Task: estimate the PET-MAD-S 1.6 (machine-learned potential) result for cubic barium metal (space group Im-3m).
Answer: unit cell volume 125.9 Å³, number of atoms in the cell 2 and volume per atom 62.97 Å³

Task: estimate the PET-MAD-S 1.6 (machine-learned potential) result for trigonal GeSi2 (space group P3m1).
Answer: unit cell volume (Z = 2) 125.8 Å³ and volume per atom 20.97 Å³

Q: What does r²SCAN give for tetragonal Pd4Na3P (space group P4/mmm)?
A: The unit cell volume (Z = 1) is 187.4 Å³ and the volume per atom is 23.43 Å³.

Task: estimate the r²SCAN result for monoclinic HgZnGeTe4 (space group C2).
Answer: unit cell volume 449.2 Å³ and number of formula units Z 2

Q: What does r²SCAN give for monoclinic Al6P4SbAs (space group Cm)?
A: The unit cell volume (Z = 2) is 533.2 Å³.

Q: What does r2SCAN+rVV10 give for monoclinic BaIBr2 (space group C2/m)?
A: The unit cell volume is 657.0 Å³ and the number of atoms in the cell is 16.

Task: estimate the r2SCAN+D3(BJ) result for cubic Y2ZnO4 (space group Fd-3m).
Answer: unit cell volume 787.8 Å³ and number of atoms in the cell 56

Q: What does LDA give for SnBiSbTe4 (space group R3m)?
A: The unit cell volume (hexagonal axes) is 672.2 Å³ and the number of atoms in the cell is 21.

Task: estimate the MACE-MPA-0 (machine-learned potential) result for tetragonal TaSbSe5 (space group I4mm).
Answer: unit cell volume (14 atoms) 662.5 Å³ and volume per atom 47.32 Å³

Task: estimate the vdW-DF-C09 result for rhombohedral GaAlN2 (space group R3m).
Answer: unit cell volume (hexagonal axes) 266.4 Å³, number of formula units Z 6 and volume per atom 11.10 Å³

Q: What does r2SCAN+rVV10 give for Au2VSb (space group C2/m)?
A: The unit cell volume is 323.4 Å³ and the number of formula units Z is 4.

Task: estimate the BEEF-vdW result for SrPt2Cd3 (space group P6/mmm).
Answer: unit cell volume (6 atoms) 140.6 Å³